DFT results

[r²SCAN] Ta2NbOs (Fm-3m): unit-cell volume (Z = 4) = 266.4 Å³
[r²SCAN] monoclinic indium gallium phosphide InGa2P3 (Cc, No. 9): unit cell volume = 526.8 Å³, number of atoms in the cell = 24, volume per atom = 21.95 Å³
[SevenNet-0 (machine-learned potential)] trigonal W2NbCN2 (P3m1, No. 156): unit cell volume = 64.61 Å³, number of formula units Z = 1
[r²SCAN] NiSb2O6 (P42/mnm): volume of the unit cell (Z = 2) = 200.5 Å³
[r²SCAN+rVV10] rhombohedral platinum selenide Pt2Se (R-3m, No. 166): volume of the unit cell (hexagonal axes) = 343.3 Å³, number of formula units Z = 6
[r²SCAN] Mg2PbSi (P63/mmc): volume of the conventional unit cell (8 atoms) = 197.1 Å³
[r²SCAN+rVV10] h-BN (P63/mmc, No. 194): unit cell volume (4 atoms) = 35.40 Å³
[GGA-PBEsol] AuGa5Te8 (P-42m): cell volume (Z = 1) = 418.8 Å³
[r²SCAN] tetragonal ordered ScAs0.125P0.375Sb0.5 (I4/mmm, No. 139): unit-cell volume = 717.8 Å³, number of atoms in the cell = 32, volume per atom = 22.43 Å³
[HSE] orthorhombic BiBaO2Cl (Cmcm, No. 63): unit-cell volume = 445.0 Å³, number of atoms in the cell = 20
[PET-MAD-S 1.6 (machine-learned potential)] orthorhombic MoTiGe2Si2 (F222, No. 22): unit cell volume (Z = 4) = 343.7 Å³
[GGA-PBE] tetragonal cesium sodium bismuth iodide Cs2NaBiI6 (I4/mmm, No. 139): volume of the conventional unit cell (Z = 2) = 983.4 Å³